Simulation summary

P21/c Pt5Se4(001) on I222 Ag2BaSnS4(001) by r2SCAN+rVV10 -> shortest distance across 2.41 Å, interface dipole 0.75 eV
C8H6S2 (P21/c) by HSE06+D3(BJ) -> lowest optical phonon at the zone centre (negative if imaginary) 33.36 cm⁻¹
CoPd4Sn5 (P4/mmm, no. 123) by PBEsol+DMFT -> largest lasting moment of a d shell in the paramagnet 0.332 μB, largest instantaneous moment of a d shell 1.360 μB, mass enhancement of the quasiparticles 1.230
Mg2HgZnSe4 (I-42m, no. 121), iron dopant on a magnesium site (Fe_Mg) by r2SCAN+rVV10 with HSE06 band edges -> unpaired electrons (charge +1) 5, unpaired electrons (charge 0) 4
Ba2CuAl4Si3 (P-4m2, no. 115) by r²SCAN -> permittivity at 633 nm (ε1) 1.7, permittivity at 633 nm (ε2) 20
In2Ga3BP6 (Pmm2, no. 25) by GFN1-xTB (tight binding) -> shear modulus (Hill average) 35.66 GPa, Young's modulus (Hill average) 93.40 GPa, Poisson's ratio (Hill average) 0.310, Vickers hardness (empirical estimate) 5.384 GPa, longitudinal speed of sound in a polycrystal 5.641 km/s, transverse speed of sound in a polycrystal 2.961 km/s
La3PdGa3Ge2 (P-62m, no. 189) by r²SCAN -> states at the Fermi level per eV per atom of its element (Ge 4p) 0.14
CaAu5Zn (I-4m2) by r²SCAN -> field gradient Vzz (Ca) 0.22 ×10²¹ V/m², field gradient's asymmetry (Ca) 0.00, quadrupole coupling size (Ca) 0.218 MHz, highest NQR line (Ca) 0.047 MHz, field gradient Vzz (Zn) -4.14 ×10²¹ V/m², field gradient's asymmetry (Zn) 0.00
K3Tl3CdI8 (R-3m, no. 166) by r2SCAN+rVV10 -> formation energy -1.07 eV/atom
MgSn5Se6 (C2/m, no. 12) by optPBE-vdW (remark: doubtful: the gap is so narrow that the bands may be inverted) -> hole mass (harmonic mean over directions) 0.165 m_e
MgSn (Pmmn) by r²SCAN -> interband ε2 (3 eV) 16, interband ε2 (5 eV) 2.7
hexagonal antiperovskite Ba3BiN, carriers: holes by PBEsol, with HSE06's band energies -> acoustic phonons' share of the holes' resistance, to the nearest 5% 0.00 %, holes' density-of-states mass on HSE06's bands 0.37 mₑ
SrIrSi3 (I4mm) by r²SCAN -> colour CIELAB (L*) 80, colour CIELAB (a*) 1, colour CIELAB (b*) 11, colour CIELAB (C*) 11
glassy Si0.78Sc0.13Ti0.09O1.935 by a learned potential -> density 2.384 g/cm³, number density 66.862 atoms/nm³, mean coordination of the cations 4.192
CsSrMn2I8 (P-3, no. 147) by r2SCAN+U+rVV10 -> mean Bader charge (Cs) 0.86 e, mean Bader charge (Sr) 1.54 e, mean Bader charge (Mn) 1.16 e, mean Bader charge (I) -0.59 e
tetragonal Pd4Se (100)/cubic GaAs (110) junction by r2SCAN+rVV10 -> shortest distance across 2.37 Å
BaMn(AsO4)2 (C2/m, no. 12), at 600 kelvin by r2SCAN+U -> lattice thermal conductivity within one 100 nm grain (a) 1.2 W/(m K), lattice thermal conductivity within one 100 nm grain (b) 2.0 W/(m K), lattice thermal conductivity within one 100 nm grain (c) 0.86 W/(m K)
Sc6Se2S3 (C2/m, no. 12) by r²SCAN -> bulk modulus 86 GPa
Bi8Te9 (R-3m, no. 166), hole carriers by HSE06 + SOC -> Seebeck coefficient at 300 K (doping 1e+18 per cm³) 33 μV/K, Seebeck coefficient at 300 K (doping 1e+19 per cm³) 36 μV/K, Seebeck coefficient at 300 K (doping 1e+20 per cm³) 29 μV/K, Seebeck coefficient at 300 K (doping 1e+21 per cm³) 24 μV/K
Mn2V3O8 (C2/m, no. 12) by r2SCAN+U -> shear modulus 48.4 GPa, Young's modulus 131 GPa, Poisson ratio 0.35, density 4.55 g/cm³, hydrostatic bulk modulus 147 GPa, universal anisotropy index 2.2
MgGa2Se2S2 (R-3m, no. 166), fluorine dopant on a sulfur site (F_S), in the growth environment that most promotes this defect by r2SCAN+rVV10 with HSE06 band edges -> formation energy with Fermi level at valence band top (charge +1) -0.07 eV, formation energy with Fermi level at valence band top (charge -1) 3.34 eV
Sr2Cr3As2O2 (I-4m2, no. 119), pressurized to 4 GPa by r²SCAN -> lowest optical phonon at the zone centre (negative if imaginary) 94.05 cm⁻¹
ZrMn6GaSn5 (P-6m2, no. 187) by r²SCAN -> mean Bader charge (Zr) 1.39 e, mean Bader charge (Mn) 0.25 e, mean Bader charge (Ga) -0.60 e, mean Bader charge (Sn) -0.45 e
Cs2NiSF6 (I4/mmm) by HSE -> computed band gap 4.07 eV